First-principles data

Formula & Space group & System & Method & Remark & Result \\
\hline
rubidium dichromate & #2 & - & DFT-HSE06 & - & calculated band gap 4.2 eV \\
Pd$_5$PtCu$_4$ & #123 & - & DFT-r2SCAN & - & shear modulus 49.7 GPa; Young's modulus 137 GPa; Poisson ratio 0.38; density 12 g/cm³; hydrostatic bulk modulus 184 GPa; universal anisotropy index 3.7 \\
WNi glass (atomic ratio W:Ni = 74:26) & - & - & DFT-r2SCAN & a learned potential made the glass & density 17.0 g/cm³ \\
ZnAlON & #26 & - & DFT-r2SCAN & - & electron Frohlich coupling 0.927; electron polaron binding 74 meV; electron polaron mass 0.35 m_e; hole Frohlich coupling 2.31; hole polaron binding 184 meV; hole polaron mass 2.4 m_e \\
ordered Mg$_{0.5}$Hg$_{0.5}$Se & #123 & - & DFT-r2SCAN & - & volume 22 Å³/atom \\
Sc$_2$Mg$_3$Zr & #123 & - & DFT-r2SCAN & - & elastic constant (C11) 77.6 GPa; elastic constant (C12) 45.1 GPa; elastic constant (C13) 52.6 GPa; elastic constant (C33) 71.0 GPa; elastic constant (C44) 69.5 GPa; elastic constant (C66) 55.8 GPa \\
interface of InAlP (In fraction 0.4375) with gallium arsenide on a (001) GaAs substrate & - & - & HSE06 with spin–orbit coupling & - & hole barrier from the first layer into the second -0.803 eV; calculated first layer's gap 2.177 eV; calculated second layer's gap 1.304 eV \\
Ti$_2$NbAuC & #123 & - & DFT-r2SCAN & - & Curie temperature 75 K; mean field temperature 89 K; Curie Weiss temperature 89 K; magnon bandwidth 214 meV \\
LiAl(CN$_2$)$_2$ & #60 & - & DFT-r2SCAN & - & strongest infrared line 2174 cm-1; strongest infrared line's intensity 4389 km/mol; total infrared intensity 8727 km/mol; highest polar longitudinal frequency 2311 cm-1 \\
lithium dihydrogen phosphate & #33 & absolute temperature 300 K & DFT-r2SCAN & - & cubic forces at classical thermal displacements percent of harmonic 16 \\
Ni$_2$Mo$_3$O$_8$ & #186 & - & r2SCAN+U & - & bulk modulus 192 GPa \\
NaNpO$_2$(AsO$_4$) & #2 & - & DFT-r2SCAN & - & energy above hull 0.0 meV/atom; cohesive energy 5.11 eV/atom; density 5.07 g/cm³; formation energy with spin-orbit coupling -2.312 eV/atom \\
CaNi$_3$AlB & #191 & - & DFT-r2SCAN & - & unscreened plasma energy of free electrons 3.33 eV; least unscreened plasma energy over polarisations 2.84 eV; lowest plasmon 4.39 eV; width of clear window above plasmon 0.00 eV; plasmonic quality −ε1/ε2 at 633 nm 0.35; sunlight absorbed by an opaque piece 43 % \\
Sr$_5$MgS$_6$ & #12 & ε_[010] = +1.2%, uniaxial & DFT-HSE06 & - & calculated band gap 3.5 eV \\
ordered Sr$_{0.2}$Ca$_{0.8}$Zn & #123 & - & DFT-r2SCAN & - & wavelength (dip in reflectance) 650 nm; reflectance (dip in reflectance) 48 % \\
Ruddlesden-Popper Ba$_2$ZrS$_4$ & - & - & HSEsol & - & volume 27 Å³/atom \\
LaAgPdIn & R3m & - & DFT-HSE06 & - & density of states within about 0.2 eV of the Fermi level 0.692 states/eV per atom; mean Fermi velocity 4.836 10⁵ m/s \\
Sc$_2$TiO$_5$ & #36 & Ca dopant on a Sc site (CaSc) (site 1 of 2), 1 in every 12 substituted & DFT-r2SCAN & - & lattice constant a 3.864 Å; lattice constant b 10.16 Å; lattice constant c 10.32 Å; mean distance from the doped site to its 6 nearest neighbours 2.283 Å; change in volume per atom 1.485 % \\
KHg2PSe4 & I222 & - & DFT-r2SCAN & doubtful & lattice constant b 8.059 Å \\
YRhGe & #62 & (101) slab & DFT-r2SCAN & on (101), with the saddle 0.09 eV below the gas & barrier to splitting gaseous H2 in r2SCAN 0 eV \\
CdMn$_2$TiO$_6$ & #146 & - & r2SCAN+U & - & nearest neighbours (Mn–O) 1.90 Å; nearest neighbours (Ti–O) 1.92 Å; nearest neighbours (Cd–O) 2.19 Å \\
SrCa$_2$LaIr & #10 & Fe dopant on an Ir site (FeIr), 1 in every 6 substituted & DFT-PBEsol & doubtful & net spin moment of the cell 1.196 μB \\
CoPtAgCu & #25 & in the CoNiAgCu lattice & DFT-r2SCAN & - & mean distance to the nearest neighbour 2.527 Å; mean distance from the Pt site to its 12 nearest neighbours 2.625 Å \\
BaBe2CdH8 & P-3m1 & - & DFT-HSE06 & - & calculated least direct gap 4.60 eV; calculated band gap with spin-orbit coupling 4.57 eV \\